Crystal  Space group  Functional  Pressure coefficient of the band gap dE_g/dP [meV/GPa]  Theoretical derivative of the band gap with respect to ln V [eV]  Theoretical direct band gap deformation potential ∂E$_g$,dir/∂ln V [eV]  K [GPa]
barium calcium silicide BaCaSi  Pnma, No. 62  r²SCAN  -47.7  1.58  1.58  33.2
BaIn2O4  P21/m  r²SCAN  41.9  -4.61  -5.60  110